PBEsol+DMFT run on WTiZr2N4 [C2/m] finished: Sommerfeld constant = 5.008 mJ/(mol K²)
DFT (PBEsol) run on InScY2N4 [Pmmm] finished: wavenumber of the lowest-lying optical phonon at the Brillouin zone centre (negative if imaginary) = 75.63 cm^-1, coefficient of linear expansion at 300 K averaged over the three principal axes = 10.83 ppm/K, mode-averaged Grüneisen parameter at T = 300 K = 2.203, Cp (300 K) = 168.88 J/(mol K), standard entropy at 298.15 K = 176.40 J/(mol K)
DFT (r2SCAN) run on NiZr2Si [Amm2] finished: energy above the convex hull = 57 meV per atom, cohesive energy = 5.89 eV per atom, Fermi-level density of states = 1.00 per eV per atom, bare electronic specific heat coefficient γ = 9.40 mJ/(mol K²), ρ_calc = 6.40 g/cc
PBEsol+DMFT run on Heusler AlCo2Nb finished: Sommerfeld constant = 25.900 mJ/(mol K²)
DFT (r2SCAN) run on AuPd3Ni2 [P4/mmm] finished: energy above the convex hull = 39 meV per atom, cohesive energy = 4.18 eV per atom, Fermi-level density of states = 0.99 per eV per atom, bare electronic specific heat coefficient γ = 13.98 mJ/(mol K²), ρ_calc = 12.5 g/cc, E_form (SOC) = -0.011 eV per atom
PBEsol+DMFT run on In4Co2Fe [I4/mmm] finished: Sommerfeld constant = 31.542 mJ/(mol K²)
PBEsol+DMFT run on InRhRuHf [P4/nmm] finished: Sommerfeld constant = 1.764 mJ/(mol K²)
PBEsol+DMFT run on CoFeB2 [P2_1/m], P21/m configuration, 40% heteroatomic pairs finished: Sommerfeld constant = 16.312 mJ/(mol K²)